Computed values

formula & space group & method & result \\
\hline
BiPdSe & P3m1 & r2SCAN & DOS at E$_{F}$ with SOC 0.47 per eV per atom \\
Al1 In1 Se6 W1 & P-31c & PET-MAD-S 1.6 (machine-learned potential) & bulk elastic modulus 67 GPa \\